At the a calculation of effective masses (r2SCAN on HSE06's structure, without spin-orbit coupling) level, Na5AlS4 [P-42m] shows an absolute VBM offset between spin channels of 0.00 eV.